Simulation summary

We ran HSE06+TS (on r²SCAN+rVV10's structures) on trigonal Ga₄In₁₀Se₂₁ in P31c, trigonal (scheme: MBD-FI, parts: layers) and found that its exfoliation energy in HSE06+TS is 19.5 meV/Å².